Simulation summary

| compound | space group | theory | remark | LO phonon at Γ [cm⁻¹] |
|---|---|---|---|---|
| TiS₃ | P2₁/m, #11 | revPBE | the highest of several in any direction | 551 |